Calculated properties

Task: estimate the DFT-r2SCAN result for Mg4YZn2 (Cmmm).
Answer: unscreened plasma energy of free electrons 5.36 eV, least unscreened plasma energy over polarisations 4.75 eV, lowest plasmon 11.81 eV, plasmonic quality −ε1/ε2 at 633 nm 0.43, sunlight absorbed by an opaque piece 29 % and daylight through a 10 nm film 16 %

Task: estimate the DFT-r2SCAN result for Ac6O12Os (R-3).
Answer: calculated least direct gap 0.38 eV